Q: What does r2SCAN give for SrAg6Al6 (#71)?
A: The compression modulus is 86 GPa.

Q: What does PET-OMat-S (machine-learned potential) give for B2 ScRu?
A: The compression modulus is 137 GPa.

Q: What does r2SCAN give for MnPd4Au3 (#139)?
A: The compression modulus is 162 GPa.

Task: estimate the r2SCAN result for LaVSn (#129).
Answer: compression modulus 60 GPa

Q: What does r2SCAN give for EuLaPd2Sb2 (#164)?
A: The compression modulus is 73 GPa.

Q: What does r2SCAN give for ordered Sn0.25Ge0.5Si0.25O2 (#12)?
A: The compression modulus is 250 GPa.

Task: estimate the r2SCAN result for NbFeCo2 (#123).
Answer: compression modulus 187 GPa

Task: estimate the r2SCAN result for Ca2Mn2Ge2N (C2/m).
Answer: compression modulus 72 GPa